{"compound": "KOsO₃", "space_group": "R-3", "method": "r²SCAN", "density ρ [g/cm^3]": 6.21, "decomposition energy (negative if stable) [meV atom⁻¹]": 74, "cohesive energy [eV atom⁻¹]": 4.90}